r2SCAN+rVV10 predicts that Ba3AsAt2 (C2/m) has an energy above hull of 0.0 meV/atom, a states at Fermi level of 0.48 per eV per atom, an unenhanced Sommerfeld coefficient of 6.78 mJ/(mol K²), a density of 5.86 g/cm³ and a formation energy with spin-orbit coupling of -1.495 eV/atom.